DFT results

According to r²SCAN+U, 2H-FeCuO₂ (space group #194) has a magnetic moment per formula unit of 0.00 μB. According to PBE+U, AlMnKF₆ (space group #74) has a magnetic moment of 0.00 μB per formula unit. At the r2SCAN level, CoFeCaAs₂ (space group #119) shows a total spin moment per formula unit of 0.00 μB. At the r2SCAN level, Ni₂Rb₃Br₇ (space group #139) shows a magnetic moment per formula unit of 0.00 μB. According to r2SCAN, CdAgF₄ (space group #14) has a magnetic moment of 0.00 μB/formula unit. According to r2SCAN, CaMg2As2 (space group P-3m1) has a net magnetic moment of 0.00 μB per formula unit. At the PBE level, MnSe (space group #129) shows a net moment of 0.00 μB/formula unit. According to r2SCAN, TaNiPt2 (space group I4/mmm) has a net magnetic moment per f.u. of 0.00 μ_B. At the PBE level, Co₂Pd₂GeSi (space group #187) (remark: not the ground state; doubtful) shows a magnetic moment of 2.29 μB/formula unit. At the PBE level, Cs₅I₄Cl (space group #166) shows a magnetic moment of 0.00 μB per formula unit. At the r2SCAN level, AgNi₃O₄ (space group #225) (remark: another spin order may be lower) shows a magnetic moment of 1.00 μB per formula unit. At the r2SCAN level, PdIrBaO₆ (space group #149) (remark: other calculations of this phase find no net moment) shows a total magnetic moment of 3.00 μB/formula unit. According to HISS, Hf2ZrVN4 (space group Pmmm) (remark: another spin order may be lower) has a total magnetic moment per formula unit of 2.21 μB. At the r²SCAN+rVV10 level, ErCuSb2 (space group P4/nmm) (remark: 4f moments left out) shows a total magnetic moment of 0.00 μB/formula unit. At the r2SCAN level, VCr₃CuS₆ (space group #146) shows a total spin moment per formula unit of 0.00 μB. At the HSE06 level, W₅RuLa₄O₂₄ (space group #1) (remark: the magnetic order is undecided) shows a net moment of 2.00 μB/formula unit.